First-principles data

guanajuatite (dibismuth triselenide), electron carriers
functional: r2SCAN + SOC
remark: The undoped crystal's own electrons and holes change the coefficient by 10 μV/K or more up to 10¹⁹ per cm³ at 900 K, and the second set's often at heavier doping and lower temperature too. Those values hang on the gap, and on giving electrons and holes the same relaxation time. r2SCAN usually makes a gap too narrow. HSE06 gives these bands a gap of 0.99 eV
(S²σ/τ)_max at T = 300 K: 6.8 ×10¹⁰ W/(m K² s)
(S²σ/τ)_max at T = 600 K: 13 ×10¹⁰ W/(m K² s)
(S²σ/τ)_max at T = 900 K: 19 ×10¹⁰ W/(m K² s)

ordered Cd0.5Zn0.5Se (Cm), point defect V_{Cd}, site 2a: 0 0 0
functional: HSE06 hybrid DFT
remark: further charges may be stable
(2+/0) level relative to the valence band maximum: 0.35 eV
(2+/0) level's depth below the conduction band minimum: 1.49 eV
(0/−) level relative to the valence band maximum: 0.57 eV
(0/−) level's depth below the conduction band minimum: 1.28 eV
(−/2−) level relative to the valence band maximum: 0.68 eV
(−/2−) level's depth below the conduction band minimum: 1.17 eV

AgBi2TeS3 (R-3m)
functional: r2SCAN+rVV10
occupied Te 5s band center relative to the Fermi level: -10.56 eV
occupation n_5p per Te atom: 4.3
occupied Te 5p band center relative to the Fermi level: -1.94 eV
occupation n_3p per S atom: 4.7
occupied S 3p band center relative to the Fermi level: -2.53 eV

AgMg2InS4 (I-42m), neutral point defect V_{Mg}, magnesium-rich environment
functional: r2SCAN meta-GGA
formation energy E_f: 5.94 eV

NaGeSe2 (P2/m)
functional: r2SCAN+rVV10
hull distance: 10 meV atom⁻¹
cohesive energy (E_coh): 3.39 eV per atom
crystallographic density Dx: 4.06 g cm⁻³

Ba2Hg(BO3)2 (C2/m)
functional: HSE06 hybrid DFT
calculated lowest direct bandgap: 2.95 eV
calculated E_gap with SO coupling: 2.91 eV
calculated Eg^dir (with SOC): 2.91 eV

Y2CrMnSi2C (Cm)
functional: r2SCAN meta-GGA
resistivity–mean free path product along the worst axis: 217 ×10⁻¹⁶ Ω m²
degree of spin polarization of the current: 1 %

Ca4SbPO (I4mm), T = 300 K
functional: r2SCAN meta-GGA
upper cut-off frequency enclosing 50% of the integrated spectral thermal conductivity κ(ω): 52 cm-1
upper cut-off frequency enclosing 90% of the integrated spectral thermal conductivity κ(ω): 250 cm-1

C28H40NiO2P2 (P-1)
functional: r2SCAN+rVV10
effective electron mass along a direction 4° from [010]: 6.7 mₑ
me* at 21° from [1−11]: 22 mₑ

MgCr2F12 (P-1)
functional: r2SCAN+U+rVV10
shear modulus: 15.8 GPa
Young modulus: 38.4 GPa
Poisson's ratio (μ): 0.21
crystallographic density Dx: 3.36 g cm⁻³
bulk modulus: 21.9 GPa
universal elastic anisotropy (AU): 1.1

Ba3BiAs4 (Immm), under uniaxial strain of +0.75% in the [001] direction
functional: r2SCAN meta-GGA
first-shell As bond distance (max.): 2.447 Å
average lateral strain: -0.224 %

niobium tetratelluride (P4/mcc), (100) in-plane biaxial strain of +0.75%
functional: r2SCAN meta-GGA
calculated band gap Eg: 0.00 eV
experimental value: unstrained NbTe4 (P4/mcc): band gap 0 eV (metallic, no gap)

Ti3NiC (Cmcm)
functional: r2SCAN meta-GGA
shear modulus: 88.6 GPa
Young modulus: 227 GPa
Poisson's ratio (μ): 0.28
crystallographic density Dx: 5.41 g cm⁻³
bulk modulus: 174 GPa
universal elastic anisotropy (AU): 0.17

Y2PdGe (Amm2)
functional: r2SCAN meta-GGA
abs(CQ) for Ge: 7.12 MHz
highest ν_NQR(Ge): 1.09 MHz

LaNb7O12 (P21/c)
functional: r2SCAN meta-GGA
mean Bader effective charge QB of La: 2.23 e
mean Bader effective charge QB of Nb: 1.88 e
mean Bader effective charge QB of O: -1.28 e

SiB3 (110) [Imma]/Ar (111) [Fm-3m] interface
functional: r2SCAN+rVV10 with HSE06 band edges
VBO (SiB3 relative to Ar): 5.76 eV
CBO (SiB3 relative to Ar): -2.46 eV